Calculated properties

formula, space group, case, theory, remark, electronic specific heat coefficient [mJ/(mol K²)]
NiGe, F-43m, -, PBEsol+DMFT, -, 2.676
Ta5Ru, Cmmm, -, PBEsol+DMFT, -, 10.752
intermetallic Ru3CuPtNi7, Pmmm, -, PBEsol+DMFT, -, 78.67
Cr2O, P-3m1, -, PBEsol+DMFT, not the ground state, 20.304
PtPd3Ni4, I4/mmm, -, PBEsol+DMFT, -, 87.44
barium strontium copper oxide BaSrCu3O5, Amm2, -, PBEsol+DMFT, -, 11.11
LaRh2B2O, I4/mmm, +4.5% shear strain between [110] and [001], PBEsol+DMFT, -, 5.064
NiAs-type niobium(II) sulfide (NbS), P63/mmc, "ε_[11-20] = -2.25%, uniaxial", PBEsol+DMFT, -, 3.910
scandium cobalt iridium boride Sc2Co3Ir3B4, P6/mmm, +2.25% shear deformation between [1-100] and [0001], PBEsol+DMFT, -, 28.58
vanadium boride V3B4, Immm, "ε_[001] = -1.5%, uniaxial", PBEsol+DMFT, -, 7.847
TaV2C, Cmcm, -, PBEsol+DMFT, -, 4.492
intermetallic RhCo, P4/mmm, -, PBEsol+DMFT, -, 27.26
intermetallic TaIr2, -, "film with its surfaces parallel to the (010) planes, ~12 Å thick, outermost Ir replaced by Co", PBEsol+DMFT, -, 8.520
intermetallic Pd7Ga, Fm-3m, constrained to the Pd7Sn lattice, PBEsol+DMFT, -, 29.168
strontium cobalt antimonide SrCo2Sb2, I4/mmm, "(101) face, 4.0 Å thin film", PBEsol+DMFT, -, 60.30
Co4NiCu3, R-3m, -, PBEsol+DMFT, -, 154.56
NbWGe2Si2, C2/m, -, PBEsol+DMFT, -, 3.918
barium vanadium nickel phosphide BaVNiP2, I-4m2, (001) in-plane biaxial strain of +1%, PBEsol+DMFT, -, 27.385
La2TiZnBiAsO2, I212121, -, PBEsol+DMFT, -, 16.968
intermetallic HfFe2Al, Fm-3m, -, PBEsol+DMFT, -, 24.456
intermetallic WIrCoCu, F-43m, -, PBEsol+DMFT, -, 20.584
infinite-layer LaNiO2, -, -, PBEsol+DMFT, -, 29.448
tantalum palladium antimonide Ta2PdSb3, P-4m2, -, PBEsol+DMFT, -, 9.090
B2 VRu, Pm-3m, -, PBEsol+DMFT, -, 9.644
LaRu2SiAs, I4mm, at 6 GPa, PBEsol+DMFT, -, 4.645
intermetallic LaYNiCu(010) surface, Amm2, 3.8 Å thin film, PBEsol+DMFT, -, 6.884
zirconium titanium tungsten nitride ZrTiW2N2, Amm2, -, PBEsol+DMFT, -, 11.322
intermetallic TiIn, -, "film with its surfaces parallel to the (001) planes, ~10 Å thick ({10-10} of the parent hexagonal lattice), outermost In replaced by Au", PBEsol+DMFT, -, 13.788
hafnium cobalt phosphide Hf4CoP, I422, -, PBEsol+DMFT, -, 14.484
intermetallic Nb3W4Mo4, -, "film with its surfaces parallel to the (100) planes, thickness: approx. 14 Å, indexing: ordered cell, substitution: Co for outermost W", PBEsol+DMFT, -, 36.34
intermetallic Cr2Co3Ir3, Fmmm, "ε_[100] = +1.5%, uniaxial", PBEsol+DMFT, -, 45.480
barium iridium palladium oxide Ba2IrPdO6, Fm-3m, constrained to the Ba2IrNiO6 lattice, PBEsol+DMFT, -, 46.10